Ca5Si2Sb [No. 140]
functional: r²SCAN
average net Bader charge per Ca atom: 1.31 e
average net Bader charge per Si atom: -1.98 e
average net Bader charge per Sb atom: -2.28 e

BaLaMgRuO6 [I-4]
functional: r²SCAN
average net Bader charge per Ba atom: 1.57 e
average net Bader charge per La atom: 2.17 e
average net Bader charge per Mg atom: 1.76 e
average net Bader charge per Ru atom: 2.09 e
average net Bader charge per O atom: -1.26 e

Sn2GeTe3 [No. 71]
functional: r2SCAN+rVV10
average net Bader charge per Sn atom: 0.68 e
average net Bader charge per Ge atom: 0.44 e
average net Bader charge per Te atom: -0.60 e

Ga4ZnSc [No. 71]
functional: r²SCAN
average net Bader charge per Sc atom: 1.43 e
average net Bader charge per Zn atom: -0.03 e
average net Bader charge per Ga atom: -0.35 e

IrCo5Te12 [No. 12]
functional: r2SCAN+rVV10
average net Bader charge per Co atom: 0.10 e
average net Bader charge per Ir atom: -0.44 e
average net Bader charge per Te atom: 0.00 e

Ni2BaGe [No. 166]
functional: r²SCAN
average net Bader charge per Ba atom: 1.18 e
average net Bader charge per Ni atom: -0.37 e
average net Bader charge per Ge atom: -0.43 e

Hg2Er [No. 191]
functional: r²SCAN
average net Bader charge per Er atom: 1.58 e
average net Bader charge per Hg atom: -0.79 e

ScCm2NbO7 [No. 74]
functional: r²SCAN
average net Bader charge per Sc atom: 2.13 e
⟨q_Bader⟩(Cm): 2.15 e
average net Bader charge per Nb atom: 2.91 e
average net Bader charge per O atom: -1.33 e

Ba4CaAl5Sn [P-6m2]
functional: r²SCAN
average net Bader charge per Ba atom: 1.06 e
average net Bader charge per Ca atom: 1.33 e
average net Bader charge per Al atom: -0.66 e
average net Bader charge per Sn atom: -2.27 e

Ba6AuP2N [P21/c]
functional: r2SCAN+rVV10
average net Bader charge per Ba atom: 1.18 e
average net Bader charge per Au atom: -1.46 e
average net Bader charge per P atom: -1.89 e
average net Bader charge per N atom: -1.84 e

Y4Mg7Si6 [C2/m]
functional: r²SCAN
average net Bader charge per Y atom: 1.59 e
average net Bader charge per Mg atom: 1.51 e
average net Bader charge per Si atom: -2.82 e

Y2ZrPd5Al2 [P4/mbm]
functional: r²SCAN
average net Bader charge per Y atom: 1.72 e
average net Bader charge per Zr atom: 1.72 e
average net Bader charge per Pd atom: -1.60 e
average net Bader charge per Al atom: 1.43 e

C13H7Cl3O2 [No. 2]
functional: r2SCAN+rVV10
average net Bader charge per C atom: 0.19 e
average net Bader charge per H atom: 0.09 e
average net Bader charge per O atom: -1.20 e
average net Bader charge per Cl atom: -0.23 e

zirconium(IV) nitride [No. 166]
functional: r²SCAN
average net Bader charge per Zr atom: 2.35 e
average net Bader charge per N atom: -1.76 e

Sn5F12 [No. 14]
functional: r²SCAN
average net Bader charge per Sn atom: 1.87 e
average net Bader charge per F atom: -0.78 e

AuRb8I4Cl3 [No. 166]
functional: r2SCAN+rVV10
average net Bader charge per Rb atom: 0.83 e
average net Bader charge per Au atom: -0.79 e
average net Bader charge per I atom: -0.81 e
average net Bader charge per Cl atom: -0.86 e